Calculated properties

Crystal  Space group  Method  Optical reflectivity R at 450 nm [%]  Optical reflectivity R at 550 nm [%]  Optical reflectivity R at 633 nm [%]  Optical reflectivity R at 650 nm [%]
ScHfN2  R-3m  DFT (r2SCAN)  3  81  90  91